DFT results

r2SCAN run on C₄MoNTi₄ [R-3m] finished: unscreened plasma energy of free electrons = 4.18 eV, least unscreened plasma energy over polarisations = 3.71 eV, lowest plasmon = 12.60 eV, sunlight absorbed by an opaque piece = 47 %, daylight through a 10 nm film = 38 %, width of hyperbolic range = 0.00 eV
r2SCAN run on CaRu₂Sc₃ [P4/mmm] finished: unscreened plasma energy of free electrons = 3.74 eV, least unscreened plasma energy over polarisations = 3.37 eV, lowest plasmon = 11.46 eV, plasmonic quality −ε1/ε2 at 633 nm = 0.09, sunlight absorbed by an opaque piece = 46 %, daylight through a 10 nm film = 33 %
r²SCAN+rVV10 run on ZrInBi2 [P4/mmm] finished: unscreened plasma energy of free electrons = 6.12 eV, least unscreened plasma energy over polarisations = 5.32 eV, lowest plasmon = 14.51 eV, plasmonic quality −ε1/ε2 at 633 nm = 0.42, sunlight absorbed by an opaque piece = 35 %, daylight through a 10 nm film = 25 %
r2SCAN run on AuPd₄Te [Cmmm] finished: unscreened plasma energy of free electrons = 4.95 eV, least unscreened plasma energy over polarisations = 4.59 eV, plasmonic quality −ε1/ε2 at 633 nm = 0.34, sunlight absorbed by an opaque piece = 36 %, daylight through a 10 nm film = 23 %, width of hyperbolic range = 0.00 eV